Computed values

| formula | symmetry | theory | result |
|---|---|---|---|
| Cl1 O2 Pb1 Sb1 | No. 63 | PBEsol | volume of the conventional unit cell 368.3 Å³; number of formula units Z 4; volume per atom 18.42 Å³ |
| Fe1 K6 S12 Sb5 | No. 5 | r2SCAN+rVV10 | volume of the conventional unit cell (48 atoms) 1356 Å³; volume per atom 28.25 Å³ |
| As1 La4 Se7 | No. 115 | HSE06 | volume of the conventional unit cell 305.4 Å³; number of atoms in the cell 12 |
| Cr1 Nb1 Se4 | No. 187 | r2SCAN+rVV10 | volume of the conventional unit cell (Z = 1) 129.4 Å³ |
| Al1 In1 N3 Y1 | No. 4 | PBEsol | volume of the conventional unit cell (12 atoms) 169.5 Å³ |
| C1 Te1 Zn3 | No. 47 | LDA | volume of the conventional unit cell 83.32 Å³; number of formula units Z 1 |
| Cu4FeGaRh4O11 | P3m1 | r2SCAN+U | volume of the conventional unit cell 241.7 Å³; number of atoms in the cell 21 |
| Sc1 Se3 Tl3 | No. 11 | r2SCAN+rVV10 | volume of the conventional unit cell 404.6 Å³; number of formula units Z 2 |
| As1 Mo1 O6 Sr1 | No. 149 | PBEsol | volume of the conventional unit cell (Z = 1) 120.1 Å³; volume per atom 13.34 Å³ |
| BeCd2S2Se | I-4m2 | PET-OMAD-S (machine-learned potential) | volume of the conventional unit cell 260.6 Å³; number of formula units Z 2; volume per atom 21.72 Å³ |
| Fe1 V4 Zn1 | No. 123 | PBEsol | volume of the conventional unit cell 75.27 Å³; number of atoms in the cell 6 |
| Al4 O8 Ti1 | No. 12 | r2SCAN | volume of the conventional unit cell (Z = 2) 264.3 Å³; volume per atom 10.17 Å³ |
| Cs1 Li1 Rb1 Sb1 | No. 11 | AM05 | volume of the conventional unit cell 329.1 Å³; number of formula units Z 2 |
| HfTi2S6 | P-31m | r2SCAN+D3(BJ) | volume of the conventional unit cell 181.6 Å³; number of atoms in the cell 9 |
| Hf2ZnC | R-3m | r2SCAN | volume of the conventional unit cell (hexagonal axes) 192.0 Å³; number of formula units Z 3 |
| Nb5 Te4 | No. 87 | PET-OMAD-S (machine-learned potential) | volume of the conventional unit cell 384.3 Å³; number of atoms in the cell 18 |